First-principles data

CoAu$_6$Al (space group P4/mmm, tetragonal) by MACE-MPA-0 (machine-learned potential) (remark: not the ground state) => volume of the unit cell (Z = 1) 134.3 Å³
Sc$_2$AgIn (space group P4/mmm, tetragonal) by r²SCAN => unit-cell volume (4 atoms) 84.80 Å³, volume per atom 21.20 Å³
SnSi3 (space group P-4m2) by GFN1-xTB (tight binding) => unit cell volume 194.5 Å³, number of atoms in the cell 8
TaPt$_2$Al$_5$ (space group I4/mmm, tetragonal) by MACE-MPA-0 (machine-learned potential) => cell volume 245.4 Å³, number of formula units Z 2